Computed values

PBEsol predicts that PbTi2O5 (Pmmn) (at 1.5 GPa) has a computed bandgap of 2.13 eV.
r2SCAN predicts that hexagonal BaZrSi3O9 (P-6c2) has a percentage of the positive CTE contribution offset by negative-Grüneisen modes at 300 K (r2SCAN) of 21 % and an orientationally averaged coefficient of linear thermal expansion αL at 300 K from fully quasiharmonic r²SCAN calculations of 3.1 ppm/K.